DFT results

Task: estimate the r²SCAN shifted to the HSE06 gap result for tetragonal EuMg3SiN4 in I41/a.
Answer: ordinary index n_o at 589 nm (E ⊥ c) 2.36 and refractive index n in the crystallographic c direction at λ = 589 nm 2.65